When rhombohedral NaAg2ScCl6 (space group R-3) (uniaxial strain ε = +2% along [1-100]) is calculated with HSE, the uniaxial stress σ (positive in tension) is 0.546 GPa.
We ran HISS on trigonal CaSn2 (space group P-3m1) (uniaxial [11-20] strain of +4.5%, laterally clamped) and found that its uniaxial stress σ (positive in tension) is 3.151 GPa.